## LaCoSi2 (space group #63)
r2SCAN results
√⟨v_F²⟩: 4.73 10⁵ m/s
ωp (E ∥ a): 4.45 eV
ωp (E ∥ b): 2.23 eV
Drude plasma frequency for E ∥ c: 5.10 eV